DFT results

compound	symmetry	method	result
CuAu-type In0.5Ga0.5As	-	GGA-PBEsol	unit cell volume (4 atoms) 101.6 Å³
WGa4	Im-3m	r²SCAN	cell volume V 199.6 Å³; number of atoms in the cell 10
tetragonal Hf2Cu2Si2AsP	P4mm	GGA-PBEsol	volume of the conventional unit cell 120.1 Å³; number of formula units Z 1
monoclinic BaMgCoF6	C2/c	r2SCAN+U	unit cell volume 550.1 Å³; number of formula units Z 4
orthorhombic AgFe2OF5	Imm2	HSE	volume of the conventional unit cell 235.6 Å³; number of formula units Z 2
cubic Mo3Rh	Pm-3n	GGA-PBEsol	cell volume (Z = 2) 119.7 Å³
monoclinic SnPtS2Se2	Pm	PBE+D3(BJ)	unit cell volume (6 atoms) 127.5 Å³
V2Re	I4/mmm	BEEF-vdW	unit cell volume (6 atoms) 82.68 Å³
triclinic Ba2MnNiAs2N	P1	MACE-MPA-0 (machine-learned potential)	conventional cell volume (Z = 1) 151.3 Å³; volume per atom 21.61 Å³
tetragonal ScPt6In	P4/mmm	GGA-PBEsol	unit cell volume 125.0 Å³; number of formula units Z 1
tetragonal Ba3Sc2Cr2P2O5	I4/mmm	r²SCAN	cell volume V (Z = 2) 486.9 Å³
B2 CoAl	Pm-3m	GGA-PBE	conventional cell volume 23.17 Å³; number of atoms in the cell 2
cubic boron monophosphide	-	GGA-PBE	volume of the unit cell (8 atoms) 93.97 Å³; volume per atom 11.75 Å³
hexagonal Na2HgSn	P63/mmc	r²SCAN	unit cell volume (Z = 2) 217.3 Å³
Li2TeO4	P2/c	r²SCAN	unit cell volume (14 atoms) 150.8 Å³; volume per atom 10.77 Å³
tetragonal ordered GaP0.4As0.6	I-4m2	GGA-PBE	cell volume V 459.9 Å³; number of atoms in the cell 20; volume per atom 23.00 Å³